Crystal & Space group & Method & Remark & Result \\
\hline
orthorhombic ordered Hf$_{0.5}$Ti$_{0.5}$O$_{2}$ & P2$_{1}$2$_{1}$2$_{1}$, #19 & HSEsol & - & volume of the unit cell (24 atoms) 277.9 Å³ \\
cubic IrZn & Pm-3m, #221 & DFT (r2SCAN) & - & volume of the unit cell (2 atoms) 27.06 Å³ \\
monoclinic CsKLi$_{2}$ZrSe$_{4}$ & P2, #3 & PET-OMAD-S (machine-learned potential) & - & volume of the unit cell 267.0 Å³; number of atoms in the cell 9 \\
monoclinic Sr$_{3}$AlWN$_{5}$ & P2$_{1}$, #4 & DFT (r2SCAN) & - & volume of the unit cell 333.4 Å³; number of formula units Z 2 \\
monoclinic PtCo$_{3}$V$_{2}$Si$_{2}$ & Pm, #6 & PET-OMat-S (machine-learned potential) & - & volume of the unit cell 99.93 Å³; number of formula units Z 1; volume per atom 12.49 Å³ \\
rhombohedral CeYAs$_{2}$ & R-3m, #166 & r²SCAN+rVV10 & - & volume of the unit cell (hexagonal axes) 311.9 Å³; number of atoms in the cell 12 \\
Cu2InGa5P4S4 & I-42m & DFT (PBEsol) & - & volume of the unit cell (32 atoms) 632.0 Å³ \\
trigonal CsCu$_{3}$S$_{2}$ & P-3m1, #164 & r²SCAN+rVV10 & - & volume of the unit cell 157.3 Å³; number of atoms in the cell 6 \\
wolframite-type indium tantalate & - & DFT (PBE) & - & volume of the unit cell (Z = 2) 149.8 Å³ \\
orthorhombic nickel chromate & Cmcm, #63 & PET-OMat-S (machine-learned potential) & - & volume of the unit cell (Z = 4) 290.9 Å³ \\
TaPd2 & Cmcm & r²SCAN-L & doubtful & volume of the unit cell (Z = 4) 192.6 Å³ \\
LaNaOTe & P4/nmm & DFT (PBEsol) & - & volume of the unit cell 185.9 Å³; number of formula units Z 2 \\
rhombohedral Cd$_{2}$Hf$_{7}$O$_{16}$ & R-3, #148 & DFT (r2SCAN) & - & volume of the unit cell (hexagonal axes) 915.0 Å³; number of atoms in the cell 75; volume per atom 12.20 Å³ \\
Ca2LaIn9 & I4/mmm & DFT (PBEsol) & - & volume of the unit cell (Z = 4) 1214 Å³ \\
monoclinic ordered Na$_{0.5}$Li$_{0.5}$AuS$_{2}$ & C2/m, #12 & hybrid DFT (HSE06) & - & volume of the unit cell 341.4 Å³; number of atoms in the cell 16 \\
rhombohedral lithium cyanamide & R-3m, #166 & DFT (r2SCAN) & - & volume of the unit cell (hexagonal axes) 157.6 Å³; number of formula units Z 3 \\
hexagonal NbAuZn & P-6m2, #187 & DFT (r2SCAN) & - & volume of the unit cell 48.96 Å³; number of formula units Z 1; volume per atom 16.32 Å³ \\
tetragonal TaTiVMo$_{5}$ & I4mm, #107 & PET-OMat-S (machine-learned potential) & - & volume of the unit cell (16 atoms) 251.4 Å³; volume per atom 15.72 Å³ \\
ilmenite-type NaMgCl$_{3}$ & - & DFT (r2SCAN) & - & volume of the unit cell (hexagonal axes) 683.1 Å³; number of formula units Z 6 \\
Ruddlesden-Popper barium orthostannate & I4/mmm, #139 & PET-MAD-S 1.6 (machine-learned potential) & - & volume of the unit cell (Z = 2) 230.2 Å³ \\
monoclinic GaAl$_{2}$P$_{3}$ & Cm, #8 & MACE-MPA-0 (machine-learned potential) & - & volume of the unit cell (24 atoms) 501.4 Å³; volume per atom 20.89 Å³ \\
orthorhombic Ti$_{2}$SiGe & Pmmm, #47 & DFT (PBE) & - & volume of the unit cell 61.77 Å³; number of formula units Z 1 \\
Heusler GdAg$_{2}$In & - & DFT (r2SCAN) & - & volume of the unit cell 342.2 Å³; number of atoms in the cell 16 \\
orthorhombic TiMoPtSi$_{3}$ & Amm2, #38 & DFT (PBEsol) & - & volume of the unit cell 171.4 Å³; number of atoms in the cell 12; volume per atom 14.28 Å³ \\
monoclinic FeScAlVN$_{4}$ & Pc, #7 & DFT (r2SCAN) & - & volume of the unit cell (32 atoms) 332.2 Å³; volume per atom 10.38 Å³ \\
orthorhombic Cs$_{2}$PdS$_{2}$ & Immm, #71 & hybrid DFT (HSE06) & - & volume of the unit cell 293.9 Å³; number of formula units Z 2; volume per atom 29.39 Å³ \\
cubic ruthenium aluminide & P2$_{1}$3, #198 & MACE-MPA-0 (machine-learned potential) & - & volume of the unit cell (8 atoms) 111.5 Å³ \\
tetragonal Mo$_{2}$Ru$_{3}$Al & P4/mmm, #123 & hybrid DFT (HSE06) & - & volume of the unit cell (Z = 1) 83.57 Å³; volume per atom 13.93 Å³ \\
orthorhombic AgC$_{4}$P$_{3}$ & Ima2, #46 & r²SCAN+D3(BJ) & - & volume of the unit cell 638.7 Å³; number of atoms in the cell 32; volume per atom 19.96 Å³ \\
In3GaP4 & R3m & PET-OMAD-S (machine-learned potential) & - & volume of the unit cell (hexagonal axes, 24 atoms) 578.0 Å³ \\
orthorhombic Zr$_{3}$CBi & Cmcm, #63 & DFT (r2SCAN) & - & volume of the unit cell 390.2 Å³; number of atoms in the cell 20 \\
rhombohedral lithium bismuthate & R-3, #148 & MACE-MPA-0 (machine-learned potential) & - & volume of the unit cell (hexagonal axes) 390.2 Å³; number of formula units Z 6 \\